First-principles data

SnSeS in P6_3mc, no. 186; r²SCAN+rVV10 shifted to the HSE06 gap; n_∞: 2.83; optical dielectric constant: 7.99; n at 589 nm: 3.22; long-wavelength birefringence: 0.123; optical birefringence at 589 nm: 0.082; threshold energy for direct absorption of 1 per micrometer: 2.18 eV
NaPbInF6 in P42nm; r²SCAN shifted to the HSE06 gap+SOC; n_∞: 1.56; optical dielectric constant: 2.45; n at 589 nm: 1.59; long-wavelength birefringence: 0.033; optical birefringence at 589 nm: 0.034; Abbe number V_d: 37
CaFeGaO4 in Cmcm; r²SCAN+U shifted to the HSE06 gap; n_∞: 1.87; optical dielectric constant: 3.49; n at 589 nm: 1.91; long-wavelength birefringence: 0.121; optical birefringence at 589 nm: 0.135; Abbe number V_d: 27
NaMg3AlMo5O20 in P-1; r²SCAN shifted to the HSE06 gap; n_∞: 1.92; optical dielectric constant: 3.70; n at 589 nm: 1.97; long-wavelength birefringence: 0.029; optical birefringence at 589 nm: 0.032; Abbe number V_d: 30
Zn3InAlO6 in R3m; r²SCAN shifted to the HSE06 gap; n_∞: 1.87; optical dielectric constant: 3.51; n at 589 nm: 1.92; long-wavelength birefringence: 0.010; optical birefringence at 589 nm: 0.011; Abbe number V_d: 24
cobalt niobate in C2/m, no. 12; r²SCAN+U shifted to the HSE06 gap; n_∞: 2.16; optical dielectric constant: 4.65; n at 589 nm: 2.22; long-wavelength birefringence: 0.181; optical birefringence at 589 nm: 0.199; Abbe number V_d: 27
CsRbBeI4 in P2_1/m, no. 11; r²SCAN+rVV10 shifted to the HSE06 gap; n_∞: 1.86; optical dielectric constant: 3.47; n at 589 nm: 1.91; long-wavelength birefringence: 0.006; optical birefringence at 589 nm: 0.006; Abbe number V_d: 27
Na8ZrP4 in Fd-3m, no. 227; r²SCAN shifted to the HSE06 gap; n_∞: 2.44; optical dielectric constant: 5.97; n at 589 nm: 2.83; threshold energy for direct absorption of 1 per micrometer: 2.47 eV; calculated energy difference ΔE (absorption onset minus band gap): 0.36 eV; threshold energy for direct absorption of 10 per micrometer: 2.65 eV
KBa2CrCl8 in P-1, no. 2; r²SCAN+U+rVV10 shifted to the HSE06 gap; n_∞: 1.79; optical dielectric constant: 3.21; n at 589 nm: 1.83; long-wavelength birefringence: 0.045; optical birefringence at 589 nm: 0.050; Abbe number V_d: 28
KPu2Cl7 in Cmmm, no. 65; r²SCAN+rVV10 shifted to the HSE06 gap; n_∞: 1.68; optical dielectric constant: 2.83; n at 589 nm: 1.71; long-wavelength birefringence: 0.027; optical birefringence at 589 nm: 0.032; Abbe number V_d: 39
Ni(NH2SO3)2·4H2O in P-1, no. 2; r²SCAN+U+rVV10 shifted to the HSE06 gap; n_∞: 1.57; optical dielectric constant: 2.47; n at 589 nm: 1.58; long-wavelength birefringence: 0.045; optical birefringence at 589 nm: 0.045; Abbe number V_d: 74
C6H6O7 in P2_12_12_1, no. 19; r²SCAN+rVV10 shifted to the HSE06 gap; n_∞: 1.60; optical dielectric constant: 2.55; n at 589 nm: 1.61; long-wavelength birefringence: 0.150; optical birefringence at 589 nm: 0.158; Abbe number V_d: 62
MgZn7Se8 in F-43m, no. 216; r²SCAN shifted to the HSE06 gap; n_∞: 2.41; optical dielectric constant: 5.82; n at 589 nm: 2.57; threshold energy for direct absorption of 1 per micrometer: 2.51 eV; calculated energy difference ΔE (absorption onset minus band gap): 0.02 eV; threshold energy for direct absorption of 10 per micrometer: 3.72 eV
B2 calcium oxide; r²SCAN shifted to the HSE06 gap; n_∞: 1.94; optical dielectric constant: 3.78; n at 589 nm: 1.98; Abbe number V_d: 38; threshold energy for direct absorption of 1 per micrometer: 4.82 eV; calculated energy difference ΔE (absorption onset minus band gap): 0.35 eV [expt.: CaO (lime, cubic, Fm-3m): refractive index = 1.84 (at 589 nm); CaO (rock-salt, Fm-3m): electronic permittivity = 3.3]
C5H12ClN3O2 in P2_1, no. 4; r²SCAN+rVV10 shifted to the HSE06 gap; n_∞: 1.64; optical dielectric constant: 2.69; n at 589 nm: 1.66; long-wavelength birefringence: 0.127; optical birefringence at 589 nm: 0.134; Abbe number V_d: 55
Cs2KAlAs2 in Ibam, no. 72; r²SCAN+rVV10 shifted to the HSE06 gap; n_∞: 2.52; optical dielectric constant: 6.37; n at 589 nm: 3.05; long-wavelength birefringence: 0.087; optical birefringence at 589 nm: 0.107; threshold energy for direct absorption of 1 per micrometer: 1.98 eV
AgZn2GaSe4 in I-42m, no. 121; r²SCAN shifted to the HSE06 gap; n_∞: 2.57; optical dielectric constant: 6.60; n at 589 nm: 2.86; long-wavelength birefringence: 0.012; optical birefringence at 589 nm: 0.025; threshold energy for direct absorption of 1 per micrometer: 1.90 eV
Pb6(Te2O6)(TeO3)2Br4 in C2/m, no. 12; r²SCAN shifted to the HSE06 gap; n_∞: 2.22; optical dielectric constant: 4.91; n at 589 nm: 2.31; long-wavelength birefringence: 0.119; optical birefringence at 589 nm: 0.130; Abbe number V_d: 19
C5H5NICl in P21/m; r²SCAN+rVV10 shifted to the HSE06 gap; n_∞: 1.88; optical dielectric constant: 3.54; n at 589 nm: 1.97; long-wavelength birefringence: 0.324; optical birefringence at 589 nm: 0.366; Abbe number V_d: 10
BaNi3FeO8 in C2/m; r²SCAN+U shifted to the HSE06 gap; n_∞: 2.29; optical dielectric constant: 5.26; n at 589 nm: 2.55; long-wavelength birefringence: 0.420; optical birefringence at 589 nm: 0.599; threshold energy for direct absorption of 1 per micrometer: 2.31 eV
Rb3Bi2PuTe6 in C2/m; r²SCAN+rVV10 shifted to the HSE06 gap; n_∞: 2.69; optical dielectric constant: 7.24; n at 589 nm: 2.96; long-wavelength birefringence: 0.250; optical birefringence at 589 nm: 0.370; threshold energy for direct absorption of 1 per micrometer: 2.85 eV
RbCaCuCl4 in P2_1/m, no. 11; r²SCAN+rVV10 shifted to the HSE06 gap; n_∞: 1.72; optical dielectric constant: 2.97; n at 589 nm: 1.75; long-wavelength birefringence: 0.043; optical birefringence at 589 nm: 0.047; Abbe number V_d: 42
K2Nb3Cl9 in C2/m, no. 12; r²SCAN+rVV10 shifted to the HSE06 gap; n_∞: 2.41; optical dielectric constant: 5.79; n at 589 nm: 1.97; long-wavelength birefringence: 0.015; optical birefringence at 589 nm: 0.156; threshold energy for direct absorption of 1 per micrometer: 1.56 eV
cubic KYb3F10; r²SCAN shifted to the HSE06 gap; n_∞: 1.47; optical dielectric constant: 2.17; n at 589 nm: 1.48; Abbe number V_d: 150; threshold energy for direct absorption of 1 per micrometer: 6.46 eV; calculated energy difference ΔE (absorption onset minus band gap): 0.00 eV